DFT results

* Al15 Cu2 La5 Pt3 (I4mm): r²SCAN mean Bader effective charge QB of La 1.44 e, mean Bader effective charge QB of Pt -3.52 e, mean Bader effective charge QB of Cu -2.17 e, mean Bader effective charge QB of Al 0.51 e
* Au6 Zn1 (R-3m): r²SCAN mean Bader effective charge QB of Au -0.12 e, mean Bader effective charge QB of Zn 0.70 e
* C10H8N4 (P-1): r2SCAN+rVV10 mean Bader effective charge QB of C 0.28 e, mean Bader effective charge QB of H 0.09 e, mean Bader effective charge QB of N -0.88 e
* Ga3 Ni5 Sn2 (Cmcm): r²SCAN mean Bader effective charge QB of Ni -0.36 e, mean Bader effective charge QB of Ga 0.32 e, mean Bader effective charge QB of Sn 0.42 e
* Se3 Zr2 (Cc): r²SCAN mean Bader effective charge QB of Zr 1.80 e, mean Bader effective charge QB of Se -1.20 e
* Cu1 Mn3 Ti4 (P4/mmm): r²SCAN mean Bader effective charge QB of Ti 1.15 e, mean Bader effective charge QB of Mn -1.15 e, mean Bader effective charge QB of Cu -1.12 e
* La8 P3 S5 (R-3m): r2SCAN+rVV10 mean Bader effective charge QB of La 1.64 e, mean Bader effective charge QB of P -1.85 e, mean Bader effective charge QB of S -1.51 e
* Cl7 Li3 Zr1 (Cm): r2SCAN+rVV10 mean Bader effective charge QB of Li 0.90 e, mean Bader effective charge QB of Zr 2.46 e, mean Bader effective charge QB of Cl -0.74 e
* Sr2CuTeO6 (strontium copper tellurate) (I4/m): r²SCAN mean Bader effective charge QB of Sr 1.64 e, mean Bader effective charge QB of Cu 1.28 e, mean Bader effective charge QB of Te 3.37 e, mean Bader effective charge QB of O -1.32 e
* ordered Cs1.5Na0.5MoO4 (P-3m1): r²SCAN mean Bader effective charge QB of Cs 0.88 e, mean Bader effective charge QB of Na 0.91 e, mean Bader effective charge QB of Mo 2.64 e, mean Bader effective charge QB of O -1.10 e
* V3Ru2Ga2 (R-3m): r²SCAN mean Bader effective charge QB of V 0.76 e, mean Bader effective charge QB of Ru -1.07 e, mean Bader effective charge QB of Ga -0.06 e
* Al1 Rh2 V1 (P4/mmm): r²SCAN mean Bader effective charge QB of Rh -1.60 e, mean Bader effective charge QB of V 1.14 e, mean Bader effective charge QB of Al 2.06 e
* ordered SrTe0.5S0.5 (P63/mmc): r2SCAN+rVV10 mean Bader effective charge QB of Sr 1.50 e, mean Bader effective charge QB of Te -1.45 e, mean Bader effective charge QB of S -1.54 e
* As3 Cu1 Ge2 (Cc): r²SCAN mean Bader effective charge QB of Cu 0.21 e, mean Bader effective charge QB of Ge 0.47 e, mean Bader effective charge QB of As -0.38 e
* YZnInSe3 (Pnma): r2SCAN+rVV10 mean Bader effective charge QB of Y 1.95 e, mean Bader effective charge QB of Zn 0.69 e, mean Bader effective charge QB of In 0.69 e, mean Bader effective charge QB of Se -1.11 e
* La1 Pd2 Sc2 (I4/mmm): r²SCAN mean Bader effective charge QB of La 1.34 e, mean Bader effective charge QB of Sc 1.37 e, mean Bader effective charge QB of Pd -2.03 e
* Au1 Mg3 Zn2 (Cmmm): r²SCAN mean Bader effective charge QB of Mg 1.57 e, mean Bader effective charge QB of Au -2.14 e, mean Bader effective charge QB of Zn -1.29 e
* CsFePO4·6H2O (P1): r2SCAN+U mean Bader effective charge QB of Cs 0.91 e, mean Bader effective charge QB of Fe 1.56 e, mean Bader effective charge QB of H 0.65 e, mean Bader effective charge QB of P 3.86 e, mean Bader effective charge QB of O -1.41 e
* Ge1 Mo1 Sc1 (P4/nmm): r²SCAN mean Bader effective charge QB of Sc 1.45 e, mean Bader effective charge QB of Mo 0.09 e, mean Bader effective charge QB of Ge -1.54 e
* ordered Hf0.5Ti1.5N (C2/m): r²SCAN mean Bader effective charge QB of Hf 1.72 e, mean Bader effective charge QB of Ti 0.75 e, mean Bader effective charge QB of N -1.99 e
* F4 H2 Mn1 (Fddd): r2SCAN+U mean Bader effective charge QB of Mn 1.70 e, mean Bader effective charge QB of H 0.74 e, mean Bader effective charge QB of F -0.80 e
* Rh5Pt (Amm2): r²SCAN mean Bader effective charge QB of Rh 0.05 e, mean Bader effective charge QB of Pt -0.26 e
* Y3Pd4As4 (Immm): r²SCAN mean Bader effective charge QB of Y 1.76 e, mean Bader effective charge QB of Pd -0.46 e, mean Bader effective charge QB of As -0.86 e
* Ba3 In1 Rh2 (P21/c): r²SCAN mean Bader effective charge QB of Ba 1.04 e, mean Bader effective charge QB of Rh -1.45 e, mean Bader effective charge QB of In -0.20 e